We ran MEAM (force field) on PtCu2 in I41/amd and found that its cell volume is 312.4 Å³, its number of formula units Z is 8 and its volume per atom is 13.02 Å³.
When CsTmCdSe3 in Cmcm is calculated with r2SCAN+rVV10, the cell volume (24 atoms) is 729.1 Å³.
We ran DFT (r2SCAN) on monoclinic SrCu2Sn2 in #12 and found that its cell volume is 223.5 Å³ and its number of formula units Z is 2.
We ran BLYP+U on tetragonal Li2TaSbO6 in #83 and found that its cell volume (Z = 1) is 118.4 Å³.
We ran DFT (r2SCAN) on chalcopyrite CuBS2 and found that its cell volume (Z = 4) is 224.9 Å³.
We ran DFT (r2SCAN) on tetragonal LaAsO4 in #141 and found that its cell volume is 359.6 Å³ and its number of formula units Z is 4.
We ran hybrid DFT (HSE06) on orthorhombic HfMoGe in #62 and found that its cell volume is 204.0 Å³, its number of formula units Z is 4 and its volume per atom is 17.00 Å³.
We ran DFT (PBEsol) on hexagonal LuSeH in #187 and found that its cell volume is 44.88 Å³ and its number of formula units Z is 1.
When NaAgBaMnV2O8 in P3m1 is calculated with DFT (r2SCAN), the cell volume (Z = 1) is 194.3 Å³.
When orthorhombic Ga4NAs3 in #25 is calculated with DFT (r2SCAN), the cell volume (Z = 1) is 155.3 Å³.
We ran SevenNet-0 (machine-learned potential) on In3AlO6 in R3 and found that its cell volume (hexagonal axes, 30 atoms) is 360.4 Å³ and its volume per atom is 12.01 Å³.
We ran r2SCAN+U on monoclinic Ni2Te3O8 in #15 and found that its cell volume is 740.0 Å³ and its number of formula units Z is 4.
When Sc4Ir2Zn3Sn4 in P-43m is calculated with r2SCAN+rVV10, the cell volume is 259.1 Å³, the number of formula units Z is 1 and the volume per atom is 19.93 Å³.
When tetragonal MgB2GeN4 in #121 is calculated with DFT (PBEsol), the cell volume is 135.7 Å³ and the number of formula units Z is 2.
We ran hybrid DFT (HSE06) on Mg3NiO4 in R-3m and found that its cell volume (hexagonal axes, 24 atoms) is 221.5 Å³ and its volume per atom is 9.230 Å³.
When monoclinic LaHf2Hg3In6 in #12 is calculated with DFT (PBEsol), the cell volume is 537.9 Å³ and the number of atoms in the cell is 24.